{"compound": "Fe10O20Pb3Sn", "space_group": "C2/m, #12", "system": "(100) slab, on: cation", "method": "r2SCAN+U", "adsorption energy of CO on a metal or metalloid ion [eV]": -0.33}
{"compound": "IrO9V3", "space_group": "P6_3/mmc, #194", "system": "(10-10) slab, on: cation", "method": "r2SCAN+U", "adsorption energy of CO on a metal or metalloid ion [eV]": -2.03, "adsorption energy of H2O on a metal or metalloid ion [eV]": -0.59, "adsorption energy of CO on a metal or metalloid ion less that of H2O [eV]": -1.43}
{"compound": "GeO4U", "space_group": "I4_1/amd, #141", "system": "(101) slab, on: cation", "method": "r2SCAN+U", "adsorption energy of CO on a metal or metalloid ion [eV]": -0.32, "adsorption energy of H2O on a metal or metalloid ion [eV]": -0.79, "adsorption energy of CO on a metal or metalloid ion less that of H2O [eV]": 0.47}